Calculated properties

| Formula | Space group | Theory | Result |
|---|---|---|---|
| monoclinic Sr₂GaIrO₆ | C2/m, no. 12 | DFT-r2SCAN | cell volume V 238.4 Å³; number of formula units Z 2; volume per atom 11.92 Å³ |
| rhombohedral Zn₃(PO₄)₂ (zinc phosphate) | R3, no. 146 | DFT-r2SCAN | cell volume V (hexagonal axes, 117 atoms) 1514 Å³ |
| ZrGa2 | Cmmm | DFT-r2SCAN | cell volume V 212.4 Å³; number of atoms in the cell 12 |
| monoclinic In₃Al₂BN₆ | Cm, no. 8 | DFT (LDA) | cell volume V 281.9 Å³; number of atoms in the cell 24 |